Cu7MnCr8O32 in P-1; r²SCAN+U; average sound velocity vm: 3.36 km s⁻¹; maximum sound velocity over all directions: 7.70 km s⁻¹; slowest speed of sound in any crystal direction: 2.71 km s⁻¹; longitudinal acoustic impedance of the polycrystalline aggregate: 23.6 MRayl; minimum lattice thermal conductivity at 300 K (Cahill model): 1.09 W/m·K